r2SCAN+rVV10 run on Ba2PdTiO5 (No. 123) finished: cell volume V (Z = 1) = 126.2 Å³, volume per atom = 14.02 Å³
HSE06+D3 run on ZrSn2Se6 (No. 162) finished: volume of the conventional unit cell = 243.2 Å³, number of atoms in the cell = 9
SevenNet-0 (machine-learned potential) run on delafossite CuRhO2 finished: volume of the unit cell (hexagonal axes) = 146.4 Å³, number of formula units Z = 3
LDA run on Rb2CaHgF6 (No. 225) finished: unit-cell volume = 678.3 Å³, number of formula units Z = 4, volume per atom = 16.96 Å³
r2SCAN+rVV10 run on RbRh2BiSb (No. 107) finished: conventional cell volume (Z = 2) = 264.0 Å³
r2SCAN run on α-hafnium oxide phosphate (No. 12) finished: unit-cell volume = 678.6 Å³, number of atoms in the cell = 52, volume per atom = 13.05 Å³
rVV10 run on C14H20MnN2O10 (No. 2) finished: unit cell volume (47 atoms) = 422.2 Å³, volume per atom = 8.982 Å³
PET-OMAD-S+D3(BJ) (machine-learned potential) run on Ca2GeSiN4 (No. 82) finished: unit-cell volume (16 atoms) = 193.3 Å³
r2SCAN run on Hf3V8Sn (No. 156) finished: conventional cell volume (12 atoms) = 197.4 Å³, volume per atom = 16.45 Å³
r2SCAN run on ZrTi2Al (No. 63) finished: cell volume V = 291.5 Å³, number of atoms in the cell = 16, volume per atom = 18.22 Å³
r2SCAN run on InGa4AlN6 (No. 8) finished: unit cell volume (24 atoms) = 283.9 Å³
r2SCAN run on MnFe5Pt2 (No. 115) finished: unit cell volume = 106.7 Å³, number of formula units Z = 1